r2SCAN predicts that Ba4Ru2WO12 (R3m) has a C11 of 228 GPa, a C12 of 74.7 GPa, a C13 of 65.6 GPa, a C33 of 171 GPa, a C44 of 49.0 GPa and a C14 of 13.2 GPa.

r2SCAN gives Hf2TiC2 (C2/m) a C46 of 3.6 GPa.

r2SCAN gives Sc2PtSb (Amm2) a C11 of 167 GPa, a C12 of 82.8 GPa, a C13 of 88.2 GPa, a C22 of 142 GPa, a C23 of 53.9 GPa and a C33 of 167 GPa.

r2SCAN predicts that Ti2Pd3Cu2 (C2/m) has a C44 of 103 GPa, a C55 of 69.0 GPa, a C66 of 89.0 GPa, a C15 of -14.7 GPa, a C25 of 2.2 GPa and a C35 of 14.7 GPa.

r2SCAN+rVV10 gives SrAgSbTe3 (P21/m) a C11 of 41.2 GPa, a C12 of 26.1 GPa, a C13 of 28.8 GPa, a C22 of 76.5 GPa, a C23 of 22.9 GPa and a C33 of 68.5 GPa.

r2SCAN+rVV10 predicts that CuAuTe4 (P2/c) has a C46 of 1.5 GPa.

r2SCAN gives Ti6In2O (C2/m) a C11 of 182 GPa, a C12 of 81.1 GPa, a C13 of 70.1 GPa, a C22 of 212 GPa, a C23 of 63.0 GPa and a C33 of 241 GPa.

r2SCAN predicts that Sr2WO5 (Pnma) has a C11 of 148 GPa, a C12 of 53.9 GPa, a C13 of 66.0 GPa, a C22 of 207 GPa, a C23 of 74.6 GPa and a C33 of 199 GPa.

r2SCAN+rVV10 predicts that AgPS4 (P-1) has a C11 of 23.0 GPa, a C12 of 11.3 GPa, a C13 of 12.8 GPa, a C22 of 32.8 GPa, a C23 of 19.0 GPa and a C33 of 29.1 GPa.

r2SCAN predicts that Mg3RuPd2Ga3 (P-62m) has a C11 of 175 GPa, a C12 of 91.1 GPa, a C13 of 79.6 GPa, a C33 of 121 GPa and a C44 of 50.1 GPa.

r2SCAN+U+rVV10 and HSE06 gives (NH4)2VOF4 (Pna21) a C11 of 50.8 GPa, a C12 of 29.1 GPa, a C13 of 21.8 GPa, a C22 of 63.8 GPa, a C23 of 29.6 GPa and a C33 of 69.2 GPa.

r2SCAN predicts that TaNiAs (Pnma) has a C11 of 305 GPa, a C12 of 177 GPa, a C13 of 130 GPa, a C22 of 321 GPa, a C23 of 182 GPa and a C33 of 284 GPa.

r2SCAN predicts that La3Ni2Ga4 (C2/m) has a C44 of 42.5 GPa, a C55 of 27.2 GPa, a C66 of 30.6 GPa, a C15 of -14.7 GPa, a C25 of -8.0 GPa and a C35 of -12.2 GPa.

r2SCAN+rVV10 gives Nd2BC (C2/m) a C11 of 63.0 GPa, a C12 of 26.4 GPa, a C13 of 23.6 GPa, a C22 of 108 GPa, a C23 of 25.1 GPa and a C33 of 183 GPa.

r2SCAN gives Cu7Zn (Fm-3m) a C11 of 187 GPa, a C12 of 140 GPa and a C44 of 86.4 GPa.

r2SCAN+rVV10 and r2SCAN predicts that Al4Sb3As (P-43m) has a C11 of 93.3 GPa, a C12 of 45.4 GPa and a C44 of 44.4 GPa.

r2SCAN+U predicts that Ti19O30 (P1) has a C11 of 296 GPa, a C12 of 139 GPa, a C13 of 135 GPa, a C22 of 245 GPa, a C23 of 132 GPa and a C33 of 270 GPa.

r2SCAN+rVV10 gives BiSn4Se5 (I4) (remark: elastically unstable) a C11 of 104 GPa, a C12 of 33.1 GPa, a C13 of 14.5 GPa, a C33 of 70.3 GPa, a C44 of -1.6 GPa and a C66 of 22.5 GPa.

r2SCAN+rVV10 gives C26H46Si2 (P-1) a C44 of 5.1 GPa, a C55 of 7.1 GPa, a C66 of 6.7 GPa, a C14 of -0.6 GPa, a C15 of 2.8 GPa and a C16 of -0.8 GPa.

r2SCAN+U gives ZnV2O4 (I41/a) a C11 of 280 GPa, a C12 of 132 GPa, a C13 of 151 GPa, a C33 of 263 GPa, a C44 of 88.3 GPa and a C66 of 59.3 GPa.

r2SCAN+rVV10 predicts that C20H22N2O10 (P-1) has a C45 of -0.3 GPa, a C46 of -0.9 GPa and a C56 of 0.4 GPa.

r2SCAN+rVV10 predicts that BaPtSb2 (P2/m) has a C44 of 28.5 GPa, a C55 of 30.0 GPa, a C66 of 53.6 GPa, a C15 of -11.4 GPa, a C25 of -28.9 GPa and a C35 of 4.6 GPa.

r2SCAN predicts that Ti5NbAl6 (Immm) has a C11 of 182 GPa, a C12 of 80.5 GPa, a C13 of 99.5 GPa, a C22 of 192 GPa, a C23 of 81.3 GPa and a C33 of 186 GPa.

r2SCAN+rVV10 gives NiAu2(NH3)2(CN)4 (C2/c) a C44 of 3.9 GPa, a C55 of 32.0 GPa, a C66 of 17.8 GPa, a C15 of 30.7 GPa, a C25 of 4.0 GPa and a C35 of 37.3 GPa.